Calculated properties

At the PET-MAD-S 1.6 (machine-learned potential) level, trigonal barium magnesium sulfide (Ba2MgS3) (space group P-3m1) shows a softest optical mode frequency at q = 0 (negative if unstable) of 67.64 cm⁻¹.

According to DFT-LDA, 1T-NbS2 (space group P-3m1) has an average DOS within approximately ±0.2 eV of the Fermi level of 0.614 states/eV per atom and an average Fermi velocity of 4.404 10⁵ m/s.